Calculated properties

Calculations on GdGa3O6 (R3) with MACE-MPA-0 (machine-learned potential) yield a unit cell volume (hexagonal axes) of 333.9 Å³, a number of formula units Z of 3 and a volume per atom of 11.13 Å³.